Calculated properties

With DFT (r2SCAN), we obtain for baddeleyite-type NbON (P2₁/c) a net magnetic moment of 0.00 μB per formula unit. With r²SCAN+rVV10, we obtain for NbRbBrCl₅ (P1) a magnetic moment of 0.00 μB/formula unit. Calculations on Ru₂CoMo (P4/mmm) with DFT (r2SCAN) yield a total spin moment of 0.00 μB/formula unit. Calculations on GdSiO (C2/m) with HISS yield a total spin moment per formula unit of 0.00 μB. With DFT (r2SCAN), we obtain for Ge₂MoN₄ (R3m) a net magnetic moment of 0.00 μB/formula unit. Calculations on NiCo₄Fe₂ (C2/m) with DFT (PBEsol) (remark: another spin order may be lower) yield a magnetic moment of 12.11 μB per formula unit. Calculations on Sc₂YN₃ (P3̄m1) with DFT (r2SCAN) yield a magnetic moment of 0.00 μB/formula unit. With SCAN, we obtain for MgMn2O4 (Fddd) a magnetic moment per formula unit of 0.00 μB. Calculations on PbAg₃SeI₃ (R3m) with DFT (r2SCAN) yield a magnetic moment of 0.00 μB per formula unit. Calculations on SrAc2Sc2O7 (I4mm) with DFT (r2SCAN) yield a total magnetic moment per formula unit of 0.00 μB. With DFT (r2SCAN), we obtain for SnEuSr₂S₄ (Cmmm) a net moment m per formula unit of 7.00 Bohr magnetons. With r²SCAN+rVV10, we obtain for defect chalcopyrite Al₂HgTe₄ a magnetic moment of 0.00 μB/formula unit.